Simulation summary

With hybrid DFT (HSE06), we obtain for Cu2GaBS4 [I-4] (ε_[100] = +3%, uniaxial) a frequency of the lowest Γ-point optical mode (negative values denote imaginary frequencies) of 78.73 cm^-1.
Calculations on InAl4As4Sb [I-4m2] with DFT (PBEsol) yield a frequency of the lowest Γ-point optical mode (negative values denote imaginary frequencies) of 50.78 cm^-1.
With DFT (r2SCAN), we obtain for BaCaW2O8 [I-4m2] a frequency of the lowest Γ-point optical mode (negative values denote imaginary frequencies) of -31.32 cm^-1.
Calculations on CaGaH5 [P21] with hybrid DFT (HSE06) yield a frequency of the lowest Γ-point optical mode (negative values denote imaginary frequencies) of 65.36 cm^-1.
With GFN1-xTB (tight binding), we obtain for ScAl4As5 [I-4] a frequency of the lowest Γ-point optical mode (negative values denote imaginary frequencies) of 39.23 cm^-1.
Calculations on ScNi4Sb [F-43m] with PET-OMat-S (machine-learned potential) yield a frequency of the lowest Γ-point optical mode (negative values denote imaginary frequencies) of -61.54 cm^-1.
Calculations on FeRhCoSi [F-43m] (ε_[001] = +1%, uniaxial) with hybrid DFT (HSE06) yield a frequency of the lowest Γ-point optical mode (negative values denote imaginary frequencies) of 213.6 cm^-1.
Calculations on 1T-HfSe2 [P-3m1] (+1.5% shear strain between [1-100] and [0001]) with HSE06+D3 yield a frequency of the lowest Γ-point optical mode (negative values denote imaginary frequencies) of 104.9 cm^-1.
With DFT (r2SCAN), we obtain for NbW2Mo9 [Immm] (ε_biax = +1.5% in the (010) plane, all other strains zero) a frequency of the lowest Γ-point optical mode (negative values denote imaginary frequencies) of 132.6 cm^-1.
Calculations on KRbMg3GeP4 [P2] (ε_[001] = -2.4%, uniaxial) with hybrid DFT (HSE06) yield a frequency of the lowest Γ-point optical mode (negative values denote imaginary frequencies) of 51.40 cm^-1.
Calculations on Ba2LaNbO6 [I4/m] (+1.6% uniaxial strain along [100], other dimensions held) with hybrid DFT (HSE06) yield a frequency of the lowest Γ-point optical mode (negative values denote imaginary frequencies) of -67.16 cm^-1.
Calculations on CoCuAl [I4mm] (under uniaxial strain of -3.6% in the [110] direction, other dimensions fixed) with DFT (PBEsol) yield a frequency of the lowest Γ-point optical mode (negative values denote imaginary frequencies) of 208.9 cm^-1.